formula, symmetry, method, remark, result
ZnBiBa₂O₆, "Fm3̄m, no. 225", DFT-r2SCAN, -, volume of the conventional unit cell (40 atoms) 572.8 Å³
ThLa₂S₅, "Pnma, no. 62", DFT-r2SCAN, -, volume of the conventional unit cell 781.1 Å³; number of formula units Z 4; volume per atom 24.41 Å³
AuC₄N₃, "Ima2, no. 46", HSE06+D3, -, volume of the conventional unit cell 541.4 Å³; number of atoms in the cell 32
HfZr₂C, "P6₃/mmc, no. 194", DFT-r2SCAN, -, volume of the conventional unit cell 148.0 Å³; number of formula units Z 2
NbZrSr₂O₆, "P4/m, no. 83", MACE-MPA-0 (machine-learned potential), -, volume of the conventional unit cell 139.6 Å³; number of formula units Z 1
Ni₈PtPdCo₂, "C2/m, no. 12", DFT-PBEsol, -, volume of the conventional unit cell (Z = 2) 269.3 Å³
rocksalt PbS, -, DFT-r2SCAN, -, volume of the conventional unit cell 213.2 Å³; number of formula units Z 4
KNaCu2S2, Cm, DFT-PBEsol, doubtful: it relaxed to a cell whose proportions differ from the given one's by over 8%, volume of the conventional unit cell (24 atoms) 465.2 Å³
Ag₂NaAsO₄, "I4̄2m, no. 121", DFT-PBEsol, -, volume of the conventional unit cell 238.5 Å³; number of atoms in the cell 16
GaBN2, P3m1, PET-OMat-S (machine-learned potential), -, volume of the conventional unit cell (4 atoms) 35.22 Å³
BHF₂, "P4₁2₁2, no. 92", r2SCAN+D4, -, volume of the conventional unit cell 200.6 Å³; number of atoms in the cell 16
Cd₃SeTe₂, "I4/mmm, no. 139", DFT-r2SCAN, -, volume of the conventional unit cell 320.3 Å³; number of formula units Z 2